Simulation summary

According to PBE+U, Ba₂CoAlO₅ (space group Imma) has a total spin moment of 0.00 μB per formula unit. According to r²SCAN, Ca6Ge2ON (space group Fm-3m) has a total magnetic moment per formula unit of 0.00 μB. At the r²SCAN level, V₄Mo₂ZnSn (space group Pmmm) (remark: the magnetic order is undecided) shows a magnetic moment of 0.00 μB/formula unit. At the r²SCAN level, LaNi₄Cu (space group P6̄m2) shows a total spin moment of 1.04 μB/formula unit. According to r²SCAN, CuZnBS3 (space group Cc) has a net moment of 0.00 μB/formula unit. According to r²SCAN, CaAu2P4 (space group Fddd) has a net moment of 0.00 μB per formula unit. At the r²SCAN level, NiPd4Hg3 (space group P4/mmm) (remark: the magnetic order is undecided) shows a net magnetic moment of 0.00 μB per formula unit. According to r2SCAN+rVV10, VMoS₄F (space group P1) (remark: the magnetic order is undecided) has a total spin moment of 1.07 μB per formula unit. At the r2SCAN+U level, Li5MnCl8 (space group Cmmm) shows a net moment per formula unit of 0.00 μB. According to GGA-PBEsol, Sr2FeO3H (space group Immm) (remark: another spin order may be lower) has a total magnetic moment of 2.16 μB per formula unit. At the PW91 level, CoAg (space group P6̄m2) (remark: doubtful; another spin order may be lower) shows a net magnetic moment per formula unit of 1.70 μB. According to r²SCAN, Ni₃Bi₂Sb (space group Cmcm) has a net magnetic moment per formula unit of 0.00 μB.